| compound | symmetry | system | method | remark | result |
|---|---|---|---|---|---|
| Zn$_2$AuPd | P4/mmm, #123 | - | r²SCAN | - | volume 14.8 Å³ per atom |
| Ca3Ni2 | R-3 | - | r²SCAN | - | interstitial electron count per f.u. 0.05 |
| CdSnSeTe | Pmc2$_1$, #26 | on the lattice of SnGeSeTe | rVV10 | - | lowest q = 0 optical phonon frequency ν$_{opt}$ (minus sign if imaginary) 19.00 cm⁻¹ |
| KTlO2 | R-3m | - | r²SCAN | - | vibrational free energy F$_{vib}$ at T = 50 K 42 meV per atom; vibrational free energy F$_{vib}$ at T = 100 K 39 meV per atom; vibrational free energy F$_{vib}$ at T = 200 K 23 meV per atom; vibrational free energy F$_{vib}$ at T = 298 K -1 meV per atom; vibrational free energy F$_{vib}$ at T = 600 K -119 meV per atom; vibrational free energy F$_{vib}$ at T = 1000 K -333 meV per atom |
| LaPtO3 | Pbcm | - | r²SCAN | - | rate of change of the band gap with pressure -5.0 meV/GPa; calculated bandgap volume deformation potential α$_V$ 0.56 eV; calculated direct-gap volume deformation potential a$_V$ 0.49 eV; volume scaling exponent of the magnetic moment 0.23; B 112 GPa |
| Ni$_5$Fe$_4$Mn | P4/m, #83 | (101)-oriented surface, 8.9 Å film | BLYP | - | net spin moment 1.81 μ_B/atom |
| Bi$_4$Sb$_2$S$_9$ | C2/c, #15 | - | r2SCAN shifted to the HSE06 gap + SOC | - | static refractive index n(0) 3.27; electronic dielectric constant 10.7; 589 nm refractive index 4.36; long-wavelength refractive-index anisotropy 0.241; Δn(589 nm) 0.618; energy at which direct absorption first reaches 1 per micrometre 1.87 eV |
| ordered RhPSe$_{0.75}$S$_{0.25}$ | R3, #146 | - | PET-OMat-S (machine-learned potential) | - | volume 16.3 Å³ per atom |
| niobium oxytrichloride (NbOCl$_3$) | P$\bar{4}$2$_1$m, #113 | - | r2SCAN+rVV10 | - | effective mass of holes in the a–b plane 8.0 m_0; m*$_h$,∥c 6.5 m_0 |
| monoclinic ScOF | P21/c | - | HSE | - | calculated bandgap 6.40 eV |
| a-Si$_{0.9}$Ca$_{0.1}$O$_{1.9}$ on Si | - | - | dielectric-dependent PBE0 | a learned potential made the glass; this method failed its lab check | calculated insulator bandgap E$_g$ 8.661 eV |
| TaTiCrC$_3$ | Imm2, #44 | - | AM05 | - | DOS near E$_F$ (about ±0.4 eV) 0.521 states/eV per atom; spin polarisation of the electronic states near the Fermi level 35.60 %; maximum spin magnetic moment on a single atom 1.678 μ_B |